Computed values

According to PBEsol, La$_6$Sb$_3$PSe$_2$ [C2/m, no. 12] has a unit-cell volume (Z = 2) of 726.3 Å³ and a volume per atom of 30.26 Å³.
According to vdW-DF3-opt2, BaSbBr [Pnma, no. 62] has a unit cell volume of 416.3 Å³ and a number of atoms in the cell of 12.
According to PBEsol, Bi$_5$CN$_4$ [I4/m, no. 87] has a unit cell volume (20 atoms) of 336.6 Å³.
According to LDA, PbGeO$_2$ [Cm, no. 8] has a cell volume V of 258.0 Å³ and a number of atoms in the cell of 16.
According to CHGNet 0.3.0 (machine-learned potential), BiNiO$_4$ [I4$_1$md, no. 109] has a conventional cell volume (24 atoms) of 296.9 Å³ and a volume per atom of 12.37 Å³.
At the BEEF-vdW level, Mg2CdZnTe4 [Cm] shows a unit cell volume (16 atoms) of 548.9 Å³ and a volume per atom of 34.31 Å³.
According to r2SCAN+rVV10, potassium hexachlorotantalate(V) [C2/c, no. 15] has a unit-cell volume (32 atoms) of 830.1 Å³ and a volume per atom of 25.94 Å³.
At the r2SCAN+rVV10 level, Zn$_3$IrSr$_3$ [Cmcm, no. 63] shows a conventional cell volume of 702.5 Å³, a number of atoms in the cell of 28 and a volume per atom of 25.09 Å³.